First-principles data

Q: What does DFT-r2SCAN give for NbPtZn (P-6m2)?
A: The basal-plane resistivity scaling figure of merit (ρ0λ) is 17.91 10⁻¹⁶ Ω m² and the ρλ product along [001] is 6.838 10⁻¹⁶ Ω m².